First-principles data

Task: estimate the SevenNet-0 (machine-learned potential) result for Cd7HgSeTe7 (space group No. 160).
Answer: c44 8.71 GPa, Poisson's ratio (Hill) 0.369, aggregate compressional wave velocity VP 2.914 km/s, vt (polycrystal) 1.328 km/s and Debye characteristic temperature from elastic data 135.4 K

Q: What does PBEsol give for MnAu4 (space group No. 87)?
A: The λep (minority spin) is 0.19 and the spin-resolved λtr for the minority channel is 0.20.

Q: What does HSE06 + spin-orbit coupling give for half-Heusler YNiBi?
A: The 300 K thermoelectric power (TEP) without doping is 52 μV/K, the 600 K thermoelectric power (TEP) without doping is 1 μV/K and the 900 K thermoelectric power (TEP) without doping is -17 μV/K.

Q: What does r²SCAN give for ScCuSi2 (space group No. 63)?
A: The scandium electric field gradient (Vzz) is -0.50 ×10²¹ V/m², the EFG asymmetry (Sc) is 0.56, the magnitude of e²qQ/h at the Sc site is 2.65 MHz, the highest NQR transition frequency for Sc is 0.550 MHz, the copper electric field gradient (Vzz) is -0.59 ×10²¹ V/m² and the EFG asymmetry (Cu) is 0.70.

Q: What does r²SCAN give for GaSb-I?
A: The calculated band-gap energy is 0.4 eV.
Measurements on it find a band gap of 0.68 eV (300 K).

Q: What does r²SCAN give for Co2Ni8Pt (space group No. 12)?
A: The ΔEf is 0.0 eV per atom.

Task: estimate the HSE06 + spin-orbit coupling result for BaCaZnSb2 (space group No. 36).
Answer: intrinsic Seebeck coefficient along the a axis at 300 K -438 μV/K, intrinsic Seebeck coefficient along the a axis at 600 K -265 μV/K, intrinsic Seebeck coefficient along the a axis at 900 K -206 μV/K, undoped b-axis Seebeck coefficient at 600 K 79 μV/K and undoped b-axis Seebeck coefficient at 900 K 68 μV/K

Q: What does r²SCAN give for La4Pt3Zn (space group Pmm2)?
A: The K0 is 74 GPa.